Calculated properties

We ran r2SCAN on VNbO4 in F222, No. 22 (remark: another spin order may be lower) and found that its total spin moment is 1.97 μB per formula unit.
When LiNiZr2F11 in C2/m, No. 12 is calculated with PBE+U (remark: another spin order may be lower), the net moment per formula unit is 2.00 μB.
We ran r2SCAN on TiNb2Ni9 in Pmmn and found that its magnetic moment is 0.00 μB per formula unit.
When TaVO2F6 in Amm2, No. 38 is calculated with r²SCAN+rVV10, the total spin moment is 0.00 μB/formula unit.
We ran r2SCAN on LaTa8N in P4/nmm, No. 129 and found that its total spin moment per formula unit is 0.00 μB.
When Sc8FeBi2 in Immm, No. 71 is calculated with r2SCAN, the total magnetization per formula unit is 0.00 μ_B.
When YZrSi2 in Pmmn is calculated with r2SCAN, the net magnetic moment is 0.00 μB per formula unit.
When TaWCo3Al3 in Pmm2, No. 25 is calculated with r2SCAN (remark: another spin order may be lower), the total magnetization per formula unit is 4.33 μ_B.
We ran r²SCANh on Ag16Hg7RuSi8O32 in P1, No. 1 (remark: the magnetic order is undecided) and found that its net moment is 3.50 μB/formula unit.
When PbSb2Te4 in R-3m, No. 166 is calculated with rev-vdW-DF2, the magnetic moment is 0.00 μB per formula unit.
We ran HSE06+D3 on Te2SeO7 in Pmn21 and found that its net magnetic moment is 0.00 μB per formula unit.
When YZrGe in I4/mmm, No. 139 is calculated with r2SCAN, the net moment per formula unit is 0.74 μB.